Computed values

r²SCAN+rVV10 predicts that CaSiCl (R-3m) has a formation energy of -1.6 eV atom⁻¹. r²SCAN+rVV10 gives orthorhombic BaAgTl2Br5 (Cmc2_1, no. 36) a formation energy of -1.3 eV atom⁻¹. RPA predicts that tetragonal gold(I) iodide (AuI) (P4_2/ncm, no. 138) (at the r2SCAN+rVV10 geometry) has a formation energy of 0.0 eV atom⁻¹. In experiments on AuI (P42/ncm), the formation enthalpy is 0.84 kJ/mol (298 K). DFT-PBEsol gives Ag3AuTe2 (R32) a formation energy of 0.1 eV atom⁻¹.